* C13H18N8 [P-1, No. 2]: r2SCAN+rVV10 n(C 2p) per atom summed over filled states 2.6, centroid of the occupied C 2p PDOS (E_VBM = 0) -5.36 eV, n(H 1s) per atom summed over filled states 0.6, centroid of the occupied H 1s PDOS (E_VBM = 0) -5.65 eV, n(N 2p) per atom summed over filled states 3.6, centroid of the occupied N 2p PDOS (E_VBM = 0) -4.50 eV
* HfAu2 [I4/mmm]: r2SCAN meta-GGA magnetic moment per atom 0.1 μB/atom
* BaMgRhSi [P4/nmm]: r2SCAN meta-GGA unscreened plasma energy of the conduction electrons 3.77 eV, lowest of the three principal unscreened plasma energies 1.34 eV, lowest bulk plasmon energy 10.21 eV, plasmonic FOM (−Re ε/Im ε) at 633 nm 0.38, opaque-surface solar absorptance α_sol 43 %, visible light transmission (VLT) through a 10 nm film 47 %
* ZnB2Se4 [I-4, No. 82]: DFT (PBEsol) magnetic moment per atom 0.0 μB/atom
* dicalcium ruthenate (Ca2RuO4) [Pbca, No. 61]: PBEsol+U frequency of the strongest IR mode 516 1/cm, intensity of the strongest infrared line 1801 km/mol, IR intensity summed over all modes 6658 km/mol, maximum polar-mode LO frequency ω_LO 709 1/cm
* Ga2V3O8 [Cmce]: r2SCAN meta-GGA magnetic moment per atom 0.0 μB/atom
* In2Ga3As2Sb3 [R3m]: HSE06 hybrid DFT E_form -0.3 eV/atom
* iron diindium tetraselenide (FeIn2Se4) [I-4, No. 82], Cu-on-Fe substitution, 1 in every 5 substituted: sX-LDA cell spin magnetic moment 17 μ_B, largest on-site spin moment 3.951 μ_B